Simulation summary

At the r2SCAN level, titanium palladium phosphide (Ti5Pd4P4) (I4/m, No. 87) shows a unit-cell volume of 376.2 Å³ and a number of formula units Z of 2. According to optB88-vdW, hafnium niobium nitride (HfNb2N3) (P-3m1, No. 164) has a unit-cell volume (Z = 1) of 66.49 Å³. At the PBE level, In5Ga2P4As3 (R3m, No. 160) shows a unit-cell volume (hexagonal axes, 42 atoms) of 1099 Å³. At the r2SCAN level, NbVB4 (P6/mmm) shows a unit-cell volume (Z = 1) of 51.00 Å³. At the r2SCAN+rVV10 level, thorium uranium antimonide (ThUSb4) (P4mm, No. 99) shows a unit-cell volume of 170.8 Å³, a number of atoms in the cell of 6 and a volume per atom of 28.47 Å³. According to PBEsol, Ni2Pd2Sn3 (Amm2) has a unit-cell volume of 243.3 Å³ and a number of atoms in the cell of 14. At the r2SCAN level, WN2 (P-6m2) shows a unit-cell volume (Z = 1) of 28.56 Å³. At the r2SCAN level, Co2AsPS2 (Pm, No. 6) shows a unit-cell volume of 84.29 Å³ and a number of atoms in the cell of 6. At the PBEsol level, HfSi5N8 (Pm, No. 6) shows a unit-cell volume of 159.9 Å³ and a number of formula units Z of 1. At the PET-OMat-S (machine-learned potential) level, In4P3As (Cm, No. 8) shows a unit-cell volume of 435.4 Å³ and a number of atoms in the cell of 16. According to MACE-MPA-0 (machine-learned potential), BiSbTe3 (C2/m, No. 12) has a unit-cell volume (Z = 4) of 714.6 Å³. At the r2SCAN+rVV10 level, CsLiBe2I4Br2 (P1, No. 1) shows a unit-cell volume of 330.6 Å³ and a number of formula units Z of 1.